{"compound": "amorphous Si3N4", "system": "Ge on Si's site", "method": "HSE06 hybrid DFT", "remark": "this method missed its lab check in oxides; a learned potential made the glass; only 3 of 6 sites gave a value", "site-to-site standard deviation of the vertical transition level (+1 → 0) relative to the valence band maximum [eV]": 0.03}
{"compound": "amorphous Na2Si2O5", "system": "Cr on Si's site", "method": "HSE06 hybrid DFT", "remark": "this method missed its lab check; a learned potential made the glass; HSE06 spreads holes too much in silica; often inside a band", "site-to-site standard deviation of the vertical transition level (0 → -1) relative to the valence band maximum [eV]": 0.39}
{"compound": "amorphous Ta2O5", "system": "interstitial O", "method": "HSE06 hybrid DFT", "remark": "this method missed its lab check; a learned potential made the glass", "site-to-site standard deviation of the vertical transition level (+1 → 0) relative to the valence band maximum [eV]": 0.45, "site-to-site standard deviation of the vertical transition level (-1 → -2) relative to the valence band maximum [eV]": 0.40, "site-to-site standard deviation of the vertical transition level (-2 → -1) relative to the valence band maximum [eV]": 0.14}
{"compound": "glassy O60La20Al20", "system": "Ta_La defect", "method": "HSE06 hybrid DFT", "remark": "this method missed its lab check; a learned potential made the glass", "site-to-site standard deviation of the vertical transition level (+1 → +2) relative to the valence band maximum [eV]": 0.45, "site-to-site standard deviation of the vertical transition level (0 → +1) relative to the valence band maximum [eV]": 0.72, "site-to-site standard deviation of the vertical transition level (-1 → 0) relative to the valence band maximum [eV]": 0.30}
{"compound": "amorphous HfSiO4", "system": "Co on Si's site", "method": "HSE06 hybrid DFT", "remark": "this method missed its lab check; a learned potential made the glass; only 3 of 6 sites gave a value; often inside a band", "site-to-site standard deviation of the vertical transition level (-2 → -3) relative to the valence band maximum [eV]": 0.34}
{"compound": "a-In₀.₁₄₂₉Ga₀.₁₄₂₉Zn₀.₁₄₂₉O₀.₅₇₁₄", "system": "Re-for-In substitution", "method": "HSE06 hybrid DFT", "remark": "this method missed its lab check; a learned potential made the glass; often inside a band", "site-to-site standard deviation of the vertical transition level (+3 → +2) relative to the valence band maximum [eV]": 0.17}
{"compound": "glassy O60Zn20Sn20", "system": "Ge_Zn defect", "method": "HSE06 hybrid DFT", "remark": "this method missed its lab check; a learned potential made the glass; only 2 of 6 sites gave a value", "site-to-site standard deviation of the vertical transition level (0 → +1) relative to the valence band maximum [eV]": 0.02}